First-principles data

According to PET-OMAD-S (machine-learned potential), SrPt2Si in P6_222, no. 180 has a unit cell volume (12 atoms) of 237.9 Å³ and a volume per atom of 19.82 Å³.